First-principles data

## θ-Al2O3, Br_i diffusion, q=+1
HSE06 results
barrier to migration in the [0 1 0] direction: 0.34 eV

## α-quartz GeO2, O-vacancy-assisted migration of O-site S, q=0
HSE06 results
remark: The program warned of excitonic_instability at the lowest form or on the highest hop, so an electronic state may not be the lowest; At the highest saddle the closed shell isn't the lowest electronic state; this method missed its lab check
ΔE_m ([0 0 1] direction): 3.69 eV

## diamond-cubic Ge, Ta_i diffusion, q=+1, unpaired electrons: 2
r²SCAN results
E_m (3D): 1.11 eV

## zinc blende AlAs, Hf_i diffusion, q=+1, unpaired electrons: 3
RPA+ on r2SCAN's orbitals results
remark: If the spin changes on the way, to 1 unpaired electrons, the barrier in r2SCAN could be as low as 1.39 eV
E_m (3D): 2.19 eV

## diamond-cubic C, Co_i diffusion, q=0, unpaired electrons: 1
HSE06 results
E_m (3D): 0.51 eV

## SiC, Ru migration by the interstitial mechanism, 3C, charge +2
RPA+ on r2SCAN's orbitals results
remark: this method missed its lab check
E_m (3D): 3.42 eV

## bixbyite In2O3, Mn_i diffusion, q=+2, unpaired electrons: 5
RPA+ on HSE06's orbitals results
remark: this method missed its lab check
E_m (3D): 0.94 eV

## zinc blende BAs, S_i diffusion, q=0
CCSD(T) embedded in RPA+ results
remark: The region's orbitals weren't clearly set apart from the rest in both structures, so the two regions may not be alike; this method missed its lab check
E_m (3D): 1.12 eV

## zircon-type ZrSiO4, Cr_i diffusion, q=+3, unpaired electrons: 3
HSE06 results
barrier to migration in the [0 0 1] direction: 1.35 eV